Calculated properties

ScFe4Al(1 0 0) slab (F-43m), terminated by half a plane of Sc, with 2 Fe beneath by DFT-r2SCAN => tensile surface stress averaged over directions 1.2 N/m
SrAu3Al2(1 0 1) slab (Pnma), Sr-terminated, with 2 Au beneath by DFT-r2SCAN => tensile surface stress averaged over directions 0.5 N/m
RhPt4 (I4/m), (110) surface, ending in half a plane of Rh over Pt by DFT-r2SCAN => tensile surface stress averaged over directions 2.8 N/m
HfCuGe(0 0 1) slab (Pnma), Cu-terminated, with Ge beneath by DFT-r2SCAN => tensile surface stress averaged over directions 2.0 N/m
SnSbBS4(0 0 1) slab (P2_1), SbS-terminated, with BS beneath by r2SCAN+rVV10 => tensile surface stress averaged over directions 0.0 N/m
stannite Cu2CdSnSe4(1 0 1) slab (I-42m), terminated by half a plane of Cd, with Se beneath by DFT-r2SCAN => tensile surface stress averaged over directions -0.2 N/m
BaSi2(10-11) slab (P6/mmm), Si-terminated, with Ba beneath by DFT-r2SCAN => tensile surface stress averaged over directions 1.2 N/m
Y2Pt6Al(1 0 0) slab (C2/m), Y-terminated, with 2 Pt beneath by DFT-r2SCAN => tensile surface stress averaged over directions 1.7 N/m